First-principles data

With r2SCAN+rVV10, we obtain for orthorhombic Y4LaTe5 (Immm, orthorhombic) a shear modulus of 26.0 GPa, a Young's modulus E of 69.0 GPa, a Poisson ratio (ν) of 0.33, a density ρ of 6.29 g/cm³, a bulk modulus under hydrostatic loading of 66.8 GPa and a universal anisotropy of 6.9.
Calculations on triclinic C4H20MnN4O18V6 (P-1, triclinic) with r2SCAN+U+rVV10 yield a shear modulus of 19.3 GPa, a Young's modulus E of 48.9 GPa, a Poisson ratio (ν) of 0.27, a density ρ of 2.51 g/cm³, a bulk modulus under hydrostatic loading of 33.0 GPa and a universal anisotropy of 0.78.
Calculations on orthorhombic Be2Te7Cl6 (Pnnm, orthorhombic) with r2SCAN+rVV10 yield a shear modulus of 8.3 GPa, a Young's modulus E of 22.1 GPa, a Poisson ratio (ν) of 0.33, a density ρ of 4.24 g/cm³, a bulk modulus under hydrostatic loading of 21.3 GPa and a universal anisotropy of 1.0.
Calculations on monoclinic IrSrBa6 (C2/c, monoclinic) with r2SCAN yield a shear modulus of 5.8 GPa, a Young's modulus E of 14.4 GPa, a Poisson ratio (ν) of 0.24, a density ρ of 3.96 g/cm³, a bulk modulus under hydrostatic loading of 9.3 GPa and a universal anisotropy of 0.53.